compound	symmetry	case	functional	remark	result
K2Mg3H8	C2/m	-	r2SCAN shifted to the HSE06 gap	-	refractive index nearly perpendicular to (100) at a wavelength of 589 nm 1.70; RI at 589 nm (8° from the c axis) 1.72; b-axis refractive index at 589 nm 1.75
sillenite Bi12TiO20	-	Pb-for-Bi substitution (Pb_Bi)	r2SCAN with HSE06 band edges	-	transition level (+1/-1) above Ev 0.98 eV; transition level (+1/-1) below Ec 2.54 eV
CsBaTa6Cl18	P-31c	-	r2SCAN+rVV10	-	magnitude of the Ba quadrupole coupling constant 6.98 MHz; highest nuclear quadrupole resonance frequency of barium 3.49 MHz; Vzz(Ta) -23.6 ×10²¹ V/m²; ηQ(Ta) 0.04; magnitude of the Ta quadrupole coupling constant 1812 MHz; highest nuclear quadrupole resonance frequency of tantalum 388 MHz
NiSi2(001) film on Si(001) substrate, Pt on the Ni site at the interface	-	impurity sheet density 1.69×10¹⁴ cm⁻²	HSE06 hybrid DFT	this method puts another site lower; an idealized interface; the same calculation in r2SCAN failed its lab check	n-type Schottky barrier ΦBn 0.28 eV; hole barrier height 0.87 eV
Tl3LaPu2Te6	C2/m	-	r2SCAN+rVV10	-	minimum Pu–Te interatomic distance 3.15 angstrom; minimum La–Te interatomic distance 3.21 angstrom; minimum Tl–Te interatomic distance 3.42 angstrom
CrMnInC	P-3m1	-	r2SCAN meta-GGA	-	unscreened plasma frequency 3.10 eV; root-mean-square Fermi velocity 3.97 ×10⁵ m/s; resistivity–mean free path product (ρλ) 24.8 ×10⁻¹⁶ Ω m²; ħω_p,min 1.05 eV; maximum Drude plasma frequency 3.72 eV; ρ × λ (best axis) 17.1 ×10⁻¹⁶ Ω m²
Ba4VN4	P-1	-	r2SCAN+SOC	The undoped crystal's own electrons and holes change the coefficient by 10 μV/K or more up to 10¹⁹ per cm³ at 300 K, up to 10²⁰ at 600 K and up to 10²⁰ at 900 K, and the second set's often at heavier doping and lower temperature too. Those values, of which some even have their sign reversed, hang on the gap, and on giving electrons and holes the same relaxation time. r2SCAN usually makes a gap too narrow. HSE06 gives these bands a gap of 0.36 eV	thermoelectric power of the undoped crystal along its lowest-resistivity direction at 300 K 57 uV/K; thermoelectric power of the undoped crystal along its lowest-resistivity direction at 600 K 69 uV/K; thermoelectric power of the undoped crystal along its lowest-resistivity direction at 900 K 57 uV/K; intrinsic Seebeck coefficient along the second most conductive axis at 300 K -196 uV/K; intrinsic Seebeck coefficient along the second most conductive axis at 600 K -125 uV/K; intrinsic Seebeck coefficient along the second most conductive axis at 900 K -81 uV/K
Fe3(PO4)2(OH)3	Pbcn	-	r2SCAN+U	-	ΔHf -1.87 eV per atom
BaCo2S3	Cmcm	-	r2SCAN meta-GGA	-	stiffness matrix element C11 64.4 GPa; stiffness matrix element C12 23.7 GPa; stiffness matrix element C13 32.8 GPa; stiffness matrix element C22 38.6 GPa; stiffness matrix element C23 30.4 GPa; stiffness matrix element C33 89.8 GPa
CuBeGaSe3	Cm	-	r2SCAN meta-GGA	signs depend on the cell's orientation	piezoelectric modulus e11 0.03 C/m²; piezoelectric modulus e12 -0.07 C/m²; piezoelectric modulus e13 -0.05 C/m²; piezoelectric modulus e15 0.00 C/m²; piezoelectric modulus e24 0.17 C/m²; piezoelectric modulus e26 -0.08 C/m²
PdZn7	Fm-3m	-	r2SCAN meta-GGA	-	bulk modulus K 113 GPa
Cr2CoB2	Immm	-	r2SCAN meta-GGA	-	mean net atomic charge of Cr from Bader analysis 0.92 e; mean net atomic charge of Co from Bader analysis -0.38 e; mean net atomic charge of B from Bader analysis -0.73 e